Computed values

| Crystal | Symmetry | Method | Result |
|---|---|---|---|
| MnInSn$_2$S$_5$ (manganese indium tin sulfide) | P2$_1$, #4 | r²SCAN+rVV10 | elastic constant (C11) 74.5 GPa; elastic constant (C12) 13.5 GPa; elastic constant (C13) 14.8 GPa; elastic constant (C22) 32.6 GPa; elastic constant (C23) 16.0 GPa; elastic constant (C33) 50.4 GPa |
| La3Pt4Zn4 | Immm | r2SCAN | elastic constant (C11) 150 GPa; elastic constant (C12) 101 GPa; elastic constant (C13) 73.3 GPa; elastic constant (C22) 123 GPa; elastic constant (C23) 71.3 GPa; elastic constant (C33) 158 GPa |
| Sr-Zn-Ga-Al compound SrZn$_2$GaAl | I4mm, #107 | r2SCAN | elastic constant (C11) 121 GPa; elastic constant (C12) 11.3 GPa; elastic constant (C13) 41.1 GPa; elastic constant (C33) 103 GPa; elastic constant (C44) 37.4 GPa; elastic constant (C66) 30.9 GPa |
| Sb$_4$Te$_2$Se | R-3m, #166 | r²SCAN+rVV10 | elastic constant (C11) 86.5 GPa; elastic constant (C12) 23.7 GPa; elastic constant (C13) 22.1 GPa; elastic constant (C33) 30.9 GPa; elastic constant (C44) 22.1 GPa; elastic constant (C14) -12.4 GPa |
| SrMnCoAs$_2$ (strontium manganese cobalt arsenide) | I-4m2, #119 | r2SCAN | elastic constant (C11) 111 GPa; elastic constant (C12) 24.2 GPa; elastic constant (C13) 37.2 GPa; elastic constant (C33) 78.2 GPa; elastic constant (C44) 19.6 GPa; elastic constant (C66) 34.9 GPa |
| Sr-Pd-Zn compound Sr$_2$Pd$_4$Zn$_5$ | Fmmm, #69 | r2SCAN | elastic constant (C44) 34.9 GPa; elastic constant (C55) 48.5 GPa; elastic constant (C66) 33.8 GPa |
| BaCuIrO6 | C2 | r2SCAN | elastic constant (C46) -9.0 GPa |
| BeAl$_2$SiN$_4$ | I-42m, #121 | r2SCAN | elastic constant (C11) 332 GPa; elastic constant (C12) 154 GPa; elastic constant (C13) 160 GPa; elastic constant (C33) 358 GPa; elastic constant (C44) 210 GPa; elastic constant (C66) 203 GPa |